Simulation summary

formula, space group, method, result
Ni3Pd2Pt, P-1, r2SCAN, unit cell volume (Z = 2) 156.5 Å³; volume per atom 13.04 Å³
Hg6SSe4Te, P3m1, PET-OMat-S (machine-learned potential), conventional cell volume (Z = 1) 374.0 Å³
LaYBi, P4/nmm, HSE06, conventional cell volume (Z = 2) 195.1 Å³
Al6NPAs4, Pm, r2SCAN, cell volume V (Z = 1) 238.8 Å³
β-TaNO, -, SevenNet-l3i5 (machine-learned potential), cell volume V (Z = 4) 130.9 Å³
GdNiAl4Ge2, R-3m, PBEsol, unit cell volume (hexagonal axes) 440.0 Å³; number of formula units Z 3
K2NaScF6, P4/mmm, PET-MAD-S 1.6 (machine-learned potential), volume of the conventional unit cell 151.0 Å³; number of atoms in the cell 10; volume per atom 15.10 Å³
skutterudite EuRu4Sb12, -, PBEsol, conventional cell volume (34 atoms) 796.4 Å³; volume per atom 23.42 Å³
MgZnTe2, P3m1, PET-OMAD-S (machine-learned potential), cell volume V 122.4 Å³; number of formula units Z 1; volume per atom 30.60 Å³
MgZr2Zn3, P4/mmm, r2SCAN, cell volume V 107.8 Å³; number of formula units Z 1; volume per atom 17.96 Å³
K2NaCuF6, Fm-3m, HISS, cell volume 555.0 Å³; number of atoms in the cell 40
Al2SeS, R3m, MACE-MPA-0+D3(BJ) (machine-learned potential), unit cell volume (hexagonal axes) 272.7 Å³; number of atoms in the cell 12
Ti2Pd3, Cmcm, EAM (force field), volume of the conventional unit cell (20 atoms) 326.1 Å³
BaCeN2, P4/nmm, BEEF-vdW, volume of the conventional unit cell 171.7 Å³; number of formula units Z 2; volume per atom 21.46 Å³
Lu3Ru2Hg, P4/mmm, r2SCAN, unit cell volume 120.2 Å³; number of formula units Z 1
CdAlGaSe2Te2, C2, PBEsol, volume of the conventional unit cell (Z = 2) 398.8 Å³; volume per atom 28.49 Å³
ZrCuGa, P63/mmc, r2SCAN, volume of the unit cell (Z = 2) 98.82 Å³; volume per atom 16.47 Å³
YWN2, P-1, r2SCAN, unit-cell volume (Z = 4) 189.8 Å³
Bi2TaSbO8, Cm, SevenNet-0 (machine-learned potential), cell volume V 339.8 Å³; number of atoms in the cell 24
HfTiCN, R3m, PBEsol, unit-cell volume (hexagonal axes) 128.9 Å³; number of atoms in the cell 12
VMoF6, P4/mmm, PET-OMat-S (machine-learned potential), unit-cell volume (Z = 1) 134.7 Å³; volume per atom 16.84 Å³
chalcopyrite AgAlSe2, I-42d, r2SCAN, unit cell volume (Z = 4) 393.8 Å³
SrMgZn2F8, Cmmm, PET-MAD-S 1.6 (machine-learned potential), unit cell volume (Z = 2) 312.7 Å³; volume per atom 13.03 Å³
LuZnAsO, P4/nmm, HSE06, volume of the unit cell 134.5 Å³; number of atoms in the cell 8
TaSiAs, P4/nmm, PBEsol, volume of the conventional unit cell (Z = 2) 95.09 Å³
Ga4Te2SeS, R3m, PET-OMAD-S+D3(BJ) (machine-learned potential), "volume of the conventional unit cell (hexagonal axes, 24 atoms) 589.7 Å³"
Li5NBr2, Immm, PET-OMat-S (machine-learned potential), unit cell volume (Z = 2) 279.8 Å³
HfZr2S6, P-31m, MACE-MPA-0+D3(BJ) (machine-learned potential), volume of the conventional unit cell 196.8 Å³; number of atoms in the cell 9; volume per atom 21.87 Å³
CsRbGa2TaO5(AsO4), Pm, r2SCAN, conventional cell volume (Z = 2) 483.6 Å³; volume per atom 16.12 Å³
Rb2ThCl8, C2/m, r²SCAN+rVV10, unit-cell volume 735.2 Å³; number of formula units Z 2
ordered Sn0.5Si0.5O2, P-421m, r2SCAN, conventional cell volume (12 atoms) 118.1 Å³; volume per atom 9.844 Å³
A15 V3Al, -, r2SCAN, unit cell volume 113.6 Å³; number of atoms in the cell 8